Task: estimate the PBEsol result for MgCdS2 (magnesium cadmium sulfide) in R3m.
Answer: unit cell volume (hexagonal axes) 283.7 Å³ and number of atoms in the cell 12

Task: estimate the r2SCAN result for Ba2AuAs in Pmn21.
Answer: unit cell volume (8 atoms) 267.2 Å³

Q: What does PBE give for Ca2HfRuO6 (calcium hafnium ruthenium oxide) in P4/mmm?
A: The unit cell volume is 129.4 Å³ and the number of atoms in the cell is 10.

Q: What does r2SCAN+D3(BJ) give for C18H4Cl4Sb4S4 in P-1?
A: The unit cell volume is 587.3 Å³ and the number of formula units Z is 1.

Q: What does PBE give for HfSn3O8 in Pmmm?
A: The unit cell volume is 135.1 Å³ and the number of formula units Z is 1.

Q: What does r2SCAN give for Mg2IrTcO6 (magnesium iridium technetium oxide) in Pc?
A: The unit cell volume (Z = 2) is 209.6 Å³.

Task: estimate the PBEsol result for Hf2Nb7 intermetallic in C2/m.
Answer: unit cell volume 329.1 Å³, number of atoms in the cell 18 and volume per atom 18.28 Å³

Task: estimate the r2SCAN result for NiPd3Ga4 in R3.
Answer: unit cell volume (hexagonal axes) 340.1 Å³ and number of formula units Z 3

Q: What does r2SCAN+rVV10 give for KAg2BiCl6 (potassium silver bismuth chloride) in R3?
A: The unit cell volume (hexagonal axes) is 818.1 Å³ and the number of formula units Z is 3.

Q: What does HSE06 give for Cs2CaZn2S4 in C2/m?
A: The unit cell volume is 486.6 Å³ and the number of atoms in the cell is 18.

Q: What does r2SCAN give for SrLi2SiO4 in P3_121?
A: The unit cell volume (24 atoms) is 270.7 Å³ and the volume per atom is 11.28 Å³.

Task: estimate the r2SCAN result for Ni2TaAl intermetallic in Fm-3m.
Answer: unit cell volume 209.1 Å³ and number of atoms in the cell 16

Q: What does r2SCAN give for Ag3YbP2S8 in C2/c?
A: The unit cell volume (56 atoms) is 1241 Å³ and the volume per atom is 22.16 Å³.

Q: What does HSE06 give for TaZnNO2 in I4/mcm?
A: The unit cell volume (20 atoms) is 226.9 Å³ and the volume per atom is 11.35 Å³.

Q: What does r2SCAN give for BC2P in Pna2_1?
A: The unit cell volume is 129.1 Å³, the number of atoms in the cell is 16 and the volume per atom is 8.070 Å³.

Task: estimate the MACE-MPA-0 (machine-learned potential) result for Rb2Ga2PbSn intermetallic in P4mm.
Answer: unit cell volume (6 atoms) 208.7 Å³